First-principles data

SrPbZrTiO$_6$ in F-43m was studied in DFT (PBE), where its cell volume V equals 537.4 Å³ and its number of formula units Z equals 4.
Within r2SCAN meta-GGA, plutonium trifluoride (PuF$_3$) in P6$_3$/mmc is found to have a cell volume V of 104.5 Å³ and a number of formula units Z of 2.
RuCoAl2 in P4mm was studied in MACE-MPA-0 (machine-learned potential), where its cell volume V equals 151.9 Å³ and its number of atoms in the cell equals 12.
Within r2SCAN meta-GGA, La2Mn2Fe15 in R-3m is found to have a cell volume V (hexagonal axes, 57 atoms) of 832.2 Å³.
Within r2SCAN meta-GGA, TiNi$_2$ in Fd-3m is found to have a cell volume V of 293.8 Å³ and a number of atoms in the cell of 24.
HfRh$_2$Ni in P4/mmm was studied in HSE06 hybrid DFT, where its cell volume V (4 atoms) equals 56.83 Å³.
Sr2ZrTiO6 in P4/mbm was studied in DFT (PBEsol), where its cell volume V equals 254.6 Å³, its number of formula units Z equals 2 and its volume per atom equals 12.73 Å³.
Mn$_3$Co in Cmcm was studied in r2SCAN meta-GGA, where its cell volume V equals 205.9 Å³, its number of atoms in the cell equals 16 and its volume per atom equals 12.87 Å³.